First-principles data

[GGA-PBEsol] TiNbCoSi2 (C2/m): volume of the conventional unit cell = 273.5 Å³, number of atoms in the cell = 20
[PET-OMat-S (machine-learned potential)] Zn4Te2SSe (P1): cell volume V = 614.2 Å³, number of formula units Z = 3
[r²SCAN] YNi4Rh (#216): cell volume = 321.6 Å³, number of atoms in the cell = 24
[GGA-PBEsol] monoclinic SmPO4: cell volume V (24 atoms) = 282.2 Å³
[GGA-PBEsol] ZrTeO4 (Cmmm): volume of the conventional unit cell = 161.9 Å³, number of formula units Z = 2, volume per atom = 13.49 Å³
[HSE] Li3Ag2AuAt6 (#157): conventional cell volume = 450.0 Å³, number of atoms in the cell = 12
[vdW-DF-cx] PbAl2HfO6 (Amm2): unit cell volume (20 atoms) = 223.8 Å³
[r²SCAN] Y3AlN4 (#36): unit cell volume (Z = 4) = 443.8 Å³
[r²SCAN] HgBeSe2 (#122): volume of the unit cell (16 atoms) = 357.8 Å³
[r²SCAN] FeRu (#221): unit cell volume = 26.08 Å³, number of formula units Z = 1, volume per atom = 13.04 Å³
[r²SCAN] MgTlBiCl6 (P312): unit cell volume = 280.4 Å³, number of formula units Z = 1
[MEAM (force field)] MnCo4 (#2): volume of the unit cell = 55.81 Å³, number of atoms in the cell = 5, volume per atom = 11.16 Å³
[r2SCAN+SOC] HfTiZnIn (#99): unit cell volume (4 atoms) = 73.16 Å³
[GGA-PBEsol] FeAs4 (#12): cell volume = 177.7 Å³, number of atoms in the cell = 10
[r²SCAN] Na2PdTeO6 (#163): conventional cell volume (Z = 2) = 247.2 Å³, volume per atom = 12.36 Å³
[r²SCAN] SrAl2HfO6 (#155): unit-cell volume (hexagonal axes) = 305.3 Å³, number of atoms in the cell = 30
[PET-OMat-S (machine-learned potential)] RuPtNi2 (#166): volume of the conventional unit cell (hexagonal axes, 12 atoms) = 155.1 Å³
[r²SCAN] Ca2Au5Zn4 (#71): unit-cell volume (Z = 2) = 438.9 Å³
[r2SCAN+U] Co3Fe2F15 (#1): cell volume V (20 atoms) = 277.2 Å³, volume per atom = 13.86 Å³
[r²SCAN] MgNb2O6 (#14): unit cell volume (Z = 2) = 215.2 Å³
[HSE] GaAl3As3Sb (P3m1): cell volume V = 195.8 Å³, number of atoms in the cell = 8
[r²SCAN] Lu2SbO2 (#139): cell volume V (10 atoms) = 184.2 Å³, volume per atom = 18.42 Å³
[r2SCAN+SOC] Sr4AsP (Cmcm): unit cell volume = 767.9 Å³, number of formula units Z = 4
[GGA-PBEsol] NaRuO3 (#167): unit cell volume (hexagonal axes, 30 atoms) = 319.8 Å³
[SevenNet-l3i5 (machine-learned potential)] rock-salt NbC: volume of the conventional unit cell (8 atoms) = 91.46 Å³
[SevenNet-0 (machine-learned potential)] HfSiO4 (#187): cell volume (12 atoms) = 280.3 Å³, volume per atom = 23.36 Å³
[r²SCAN] PtAu2 (#164): volume of the unit cell (3 atoms) = 50.00 Å³, volume per atom = 16.67 Å³
[r²SCAN] Mo2Ni3Ge (#194): cell volume (12 atoms) = 149.2 Å³
[GGA-PBE] NdRuO3 (#221): cell volume V = 61.99 Å³, number of atoms in the cell = 5, volume per atom = 12.40 Å³
[r2SCAN+D3(BJ)] cinnabar (HgS) (P3221): cell volume (Z = 3) = 144.9 Å³
[r2SCAN+U] Ta3V5O20 (#1): cell volume V (Z = 1) = 390.6 Å³, volume per atom = 13.95 Å³
[SevenNet-l3i5+D3(BJ) (machine-learned potential)] YCuS2 (#156): unit cell volume = 78.57 Å³, number of atoms in the cell = 4